c-boron nitride / DFT-PBEsol / unit cell volume (8 atoms): 46.83 Å³
MgAgAs-type LuNiSb / DFT-r2SCAN / cell volume (12 atoms): 241.0 Å³